First-principles data

* non-crystalline Si–Al–O–N (28.4 at.% Si, 7.6 at.% Al, 55.7 at.% O and 8.3 at.% N): r²SCAN+rVV10 (remark: a learned potential made the glass; the cells have voids; this method failed its lab check; its conductivities tend to be low) Allen-Feldman thermal conductivity at 100 K 0.436 W m-1 K-1, Allen-Feldman thermal conductivity at 150 K 0.637 W m-1 K-1, Allen-Feldman thermal conductivity at 200 K 0.782 W m-1 K-1, Allen-Feldman thermal conductivity at 250 K 0.889 W m-1 K-1, Allen-Feldman thermal conductivity at 400 K 1.08 W m-1 K-1, Allen-Feldman thermal conductivity at 500 K 1.15 W m-1 K-1
* non-crystalline GeTeSe (atomic ratio Ge:Te:Se = 47:25:28): r²SCAN+rVV10 (remark: a learned potential made the glass; this method failed its lab check; its conductivities tend to be low) Allen-Feldman thermal conductivity at 600 K 0.184 W m-1 K-1
* non-crystalline In37.4Zn3.3O59.3: r²SCAN+rVV10 (remark: a learned potential made the glass; this method failed its lab check; its conductivities tend to be low) Allen-Feldman thermal conductivity at 600 K 0.884 W m-1 K-1
* non-crystalline B:H (75 at.% B and 25 at.% H, 1.286 g/cm3): r²SCAN+rVV10 (remark: a learned potential made the glass; this method failed its lab check; its conductivities tend to be low) Allen-Feldman thermal conductivity at 100 K 0.203 W m-1 K-1, Allen-Feldman thermal conductivity at 150 K 0.293 W m-1 K-1, Allen-Feldman thermal conductivity at 200 K 0.370 W m-1 K-1, Allen-Feldman thermal conductivity at 250 K 0.435 W m-1 K-1, Allen-Feldman thermal conductivity at 400 K 0.561 W m-1 K-1, Allen-Feldman thermal conductivity at 500 K 0.607 W m-1 K-1
* non-crystalline Al–Hf–Sr–O (29.7 at.% Al, 5.9 at.% Hf, 4 at.% Sr and 60.4 at.% O): r²SCAN+rVV10 (remark: a learned potential made the glass; this method failed its lab check; its conductivities tend to be low) Allen-Feldman thermal conductivity at 600 K 1.22 W m-1 K-1
* non-crystalline Si–Y–O (21.7 at.% Si, 13.9 at.% Y and 64.3 at.% O): r²SCAN+rVV10 (remark: a learned potential made the glass; this method failed its lab check; its conductivities tend to be low) Allen-Feldman thermal conductivity at 600 K 0.859 W m-1 K-1
* non-crystalline Al–Si–Ti–O (22.6 at.% Al, 9.3 at.% Si, 5.2 at.% Ti and 62.9 at.% O): r²SCAN+rVV10 (remark: a learned potential made the glass; this method failed its lab check; its conductivities tend to be low) Allen-Feldman thermal conductivity at 600 K 1.46 W m-1 K-1
* non-crystalline GeSbSe (atomic ratio Ge:Sb:Se = 20:14:66): r²SCAN+rVV10 (remark: a learned potential made the glass; this method failed its lab check; its conductivities tend to be low) Allen-Feldman thermal conductivity at 600 K 0.143 W m-1 K-1
* non-crystalline Zr–Hf–Al–Y–O (12.8 at.% Zr, 9.3 at.% Hf, 8.2 at.% Al, 5.3 at.% Y and 64.4 at.% O): r²SCAN+rVV10 (remark: a learned potential made the glass; this method failed its lab check; its conductivities tend to be low) Allen-Feldman thermal conductivity at 600 K 1.06 W m-1 K-1
* non-crystalline Zr–Si–Y–O (20.7 at.% Zr, 9.8 at.% Si, 3.4 at.% Y and 66.1 at.% O): r²SCAN+rVV10 (remark: a learned potential made the glass; this method failed its lab check; its conductivities tend to be low) Allen-Feldman thermal conductivity at 600 K 0.998 W m-1 K-1
* non-crystalline Hf–Al–O–N (21.2 at.% Hf, 15.4 at.% Al, 58.9 at.% O and 4.4 at.% N): r²SCAN+rVV10 (remark: a learned potential made the glass; this method failed its lab check; its conductivities tend to be low) Allen-Feldman thermal conductivity at 100 K 0.370 W m-1 K-1, Allen-Feldman thermal conductivity at 150 K 0.535 W m-1 K-1, Allen-Feldman thermal conductivity at 200 K 0.670 W m-1 K-1, Allen-Feldman thermal conductivity at 250 K 0.772 W m-1 K-1, Allen-Feldman thermal conductivity at 400 K 0.946 W m-1 K-1, Allen-Feldman thermal conductivity at 500 K 1.00 W m-1 K-1
* non-crystalline SiC:H (10 at.% Si, 75 at.% C and 15 at.% H, 2.399 g/cm3): r²SCAN+rVV10 (remark: a learned potential made the glass; this method failed its lab check; its conductivities tend to be low) Allen-Feldman thermal conductivity at 600 K 1.74 W m-1 K-1
* non-crystalline Ti–La–O (31.1 at.% Ti, 2.7 at.% La and 66.2 at.% O): r²SCAN+rVV10 (remark: a learned potential made the glass; this method failed its lab check; its conductivities tend to be low) Allen-Feldman thermal conductivity at 100 K 0.511 W m-1 K-1, Allen-Feldman thermal conductivity at 150 K 0.751 W m-1 K-1, Allen-Feldman thermal conductivity at 200 K 0.926 W m-1 K-1, Allen-Feldman thermal conductivity at 250 K 1.05 W m-1 K-1, Allen-Feldman thermal conductivity at 400 K 1.25 W m-1 K-1, Allen-Feldman thermal conductivity at 500 K 1.32 W m-1 K-1
* non-crystalline AsSe (atomic ratio As:Se = 5:95): r²SCAN+rVV10 (remark: a learned potential made the glass; this method failed its lab check; its conductivities tend to be low) Allen-Feldman thermal conductivity at 600 K 0.135 W m-1 K-1
* amorphous Ga19Si11Te51Se19: r²SCAN+rVV10 (remark: a learned potential made the glass; this method failed its lab check; its conductivities tend to be low) Allen-Feldman thermal conductivity at 100 K 0.112 W m-1 K-1, Allen-Feldman thermal conductivity at 150 K 0.117 W m-1 K-1, Allen-Feldman thermal conductivity at 200 K 0.118 W m-1 K-1, Allen-Feldman thermal conductivity at 250 K 0.119 W m-1 K-1, Allen-Feldman thermal conductivity at 400 K 0.120 W m-1 K-1, Allen-Feldman thermal conductivity at 500 K 0.121 W m-1 K-1
* amorphous Ge18S82: r²SCAN+rVV10 (remark: a learned potential made the glass; this method failed its lab check; its conductivities tend to be low) Allen-Feldman thermal conductivity at 100 K 0.137 W m-1 K-1, Allen-Feldman thermal conductivity at 150 K 0.151 W m-1 K-1, Allen-Feldman thermal conductivity at 200 K 0.158 W m-1 K-1, Allen-Feldman thermal conductivity at 250 K 0.162 W m-1 K-1, Allen-Feldman thermal conductivity at 400 K 0.167 W m-1 K-1, Allen-Feldman thermal conductivity at 500 K 0.168 W m-1 K-1
* amorphous Si58H17N15O10 at 2.235 g/cm³: r²SCAN+rVV10 (remark: a learned potential made the glass; this method failed its lab check; its conductivities tend to be low) Allen-Feldman thermal conductivity at 600 K 0.695 W m-1 K-1
* non-crystalline GeSbTe (atomic ratio Ge:Sb:Te = 13:9:78): r²SCAN+rVV10 (remark: a learned potential made the glass; this method failed its lab check; its conductivities tend to be low) Allen-Feldman thermal conductivity at 600 K 0.137 W m-1 K-1
* non-crystalline In21.8Sn12.4Ga3.4O62.5: r²SCAN+rVV10 (remark: a learned potential made the glass; this method failed its lab check; its conductivities tend to be low) Allen-Feldman thermal conductivity at 100 K 0.437 W m-1 K-1, Allen-Feldman thermal conductivity at 150 K 0.576 W m-1 K-1, Allen-Feldman thermal conductivity at 200 K 0.673 W m-1 K-1, Allen-Feldman thermal conductivity at 250 K 0.741 W m-1 K-1, Allen-Feldman thermal conductivity at 400 K 0.845 W m-1 K-1, Allen-Feldman thermal conductivity at 500 K 0.876 W m-1 K-1
* non-crystalline Si27Zr6.3O66.7: r²SCAN+rVV10 (remark: a learned potential made the glass; this method failed its lab check; its conductivities tend to be low) Allen-Feldman thermal conductivity at 600 K 0.960 W m-1 K-1
* non-crystalline Zn17.9In13.7Sn10O58.4: r²SCAN+rVV10 (remark: a learned potential made the glass; this method failed its lab check; its conductivities tend to be low) Allen-Feldman thermal conductivity at 600 K 0.875 W m-1 K-1
* non-crystalline InAgAsSe (atomic ratio In:Ag:As:Se = 17:5:21:57): r²SCAN+rVV10 (remark: a learned potential made the glass; this method failed its lab check; its conductivities tend to be low) Allen-Feldman thermal conductivity at 600 K 0.182 W m-1 K-1
* non-crystalline Si–La–Ti–Zr–O (22.3 at.% Si, 6.2 at.% La, 3.8 at.% Ti, 2.1 at.% Zr and 65.6 at.% O): r²SCAN+rVV10 (remark: a learned potential made the glass; this method failed its lab check; its conductivities tend to be low) Allen-Feldman thermal conductivity at 100 K 0.373 W m-1 K-1, Allen-Feldman thermal conductivity at 150 K 0.502 W m-1 K-1, Allen-Feldman thermal conductivity at 200 K 0.591 W m-1 K-1, Allen-Feldman thermal conductivity at 250 K 0.656 W m-1 K-1, Allen-Feldman thermal conductivity at 400 K 0.771 W m-1 K-1, Allen-Feldman thermal conductivity at 500 K 0.814 W m-1 K-1
* non-crystalline Hf–Nb–O (24 at.% Hf, 8 at.% Nb and 68 at.% O): r²SCAN+rVV10 (remark: a learned potential made the glass; this method failed its lab check; its conductivities tend to be low) Allen-Feldman thermal conductivity at 600 K 0.998 W m-1 K-1